{"formula": "orthorhombic ZnAg2SiTe4", "sg": "Pmn21", "case": "temperature: 600, bands: hse06, doping: 19", "xc": "r2SCAN's bands fitted to HSE06's (with spin-orbit coupling)", "signed HSE06+SOC energy gap of the underlying bands (negative = overlap) [eV]": 0.95}